With DFT (r2SCAN), we obtain for PdSiTe (space group P2₁3) a ΔEf of -0.25 eV per atom.